According to revPBE+D3(BJ), hexagonal close-packed Li has an in-plane ρλ product of 8.556 10⁻¹⁶ Ω m² and a product of resistivity and electron mean free path along the c direction of 9.210 10⁻¹⁶ Ω m².
At the r2SCAN meta-GGA level, LiCr2O4 (C2/m) shows an atomic volume of 9.9 Å3/atom.